Computed values

1. K₈At₃Br₄ (C2/m): r2SCAN+rVV10 average partial charge on potassium by Bader partitioning 0.81 e, average partial charge on astatine by Bader partitioning -0.82 e, average partial charge on bromine by Bader partitioning -0.88 e
2. Cs₂Nb₃O₅F₇ (C2/c): r²SCAN average partial charge on cesium by Bader partitioning 0.95 e, average partial charge on niobium by Bader partitioning 2.98 e, average partial charge on oxygen by Bader partitioning -1.14 e, average partial charge on fluorine by Bader partitioning -0.73 e
3. HfPdAg (Cmcm): r²SCAN average partial charge on hafnium by Bader partitioning 1.74 e, average partial charge on palladium by Bader partitioning -1.13 e, average partial charge on silver by Bader partitioning -0.61 e
4. Mo₂AsS₂ (P2₁/m): r²SCAN average partial charge on molybdenum by Bader partitioning 1.06 e, average partial charge on arsenic by Bader partitioning -0.65 e, average partial charge on sulfur by Bader partitioning -0.74 e
5. Li₄Pt₂AlGe (P-4m2): r²SCAN average partial charge on lithium by Bader partitioning 0.85 e, average partial charge on platinum by Bader partitioning -2.36 e, average partial charge on aluminum by Bader partitioning 1.51 e, average partial charge on germanium by Bader partitioning -0.17 e
6. LaAgAl3 (I4mm): r²SCAN average partial charge on lanthanum by Bader partitioning 1.41 e, average partial charge on silver by Bader partitioning -2.23 e, average partial charge on aluminum by Bader partitioning 0.27 e
7. Ca₃Ag₂Sn₄ (C2/m): r²SCAN average partial charge on calcium by Bader partitioning 1.39 e, average partial charge on silver by Bader partitioning -0.52 e, average partial charge on tin by Bader partitioning -0.78 e
8. C20H22Ag2F12O4S4 (P-1): r2SCAN+rVV10 average partial charge on silver by Bader partitioning 0.55 e, average partial charge on hydrogen by Bader partitioning 0.07 e, average partial charge on carbon by Bader partitioning 0.52 e, average partial charge on oxygen by Bader partitioning -1.20 e, average partial charge on sulfur by Bader partitioning -0.02 e, average partial charge on fluorine by Bader partitioning -0.68 e
9. Sr₃Ge₂As₄ (P2₁/c): r2SCAN+rVV10 average partial charge on strontium by Bader partitioning 1.44 e, average partial charge on germanium by Bader partitioning 0.36 e, average partial charge on arsenic by Bader partitioning -1.26 e
10. Co₂NiAl₉ (Immm): r²SCAN average partial charge on cobalt by Bader partitioning -4.22 e, average partial charge on nickel by Bader partitioning -4.50 e, average partial charge on aluminum by Bader partitioning 1.44 e
11. Rh₈Pt (I4/mmm): r²SCAN average partial charge on rhodium by Bader partitioning 0.04 e, average partial charge on platinum by Bader partitioning -0.33 e
12. La₆Ir₃Cu (P2₁/m): r²SCAN average partial charge on lanthanum by Bader partitioning 1.24 e, average partial charge on iridium by Bader partitioning -2.05 e, average partial charge on copper by Bader partitioning -1.31 e
13. Cs₂K₂TeO₅ (P4₂/mnm): r²SCAN average partial charge on cesium by Bader partitioning 0.86 e, average partial charge on potassium by Bader partitioning 0.83 e, average partial charge on tellurium by Bader partitioning 3.17 e, average partial charge on oxygen by Bader partitioning -1.31 e
14. Cs2LiTbCl6 (Fm-3m): r2SCAN+rVV10 average partial charge on cesium by Bader partitioning 0.87 e, average partial charge on lithium by Bader partitioning 0.92 e, average partial charge on terbium by Bader partitioning 2.11 e, average partial charge on chlorine by Bader partitioning -0.80 e
15. Gd₂Co₂Br (P-6m2): r²SCAN average partial charge on gadolinium by Bader partitioning 1.43 e, average partial charge on cobalt by Bader partitioning -0.99 e, average partial charge on bromine by Bader partitioning -0.87 e
16. CsNpTeSe (R3m): r2SCAN+rVV10 average partial charge on cesium by Bader partitioning 0.76 e, average partial charge on neptunium by Bader partitioning 1.74 e, average partial charge on tellurium by Bader partitioning -1.21 e, average partial charge on selenium by Bader partitioning -1.29 e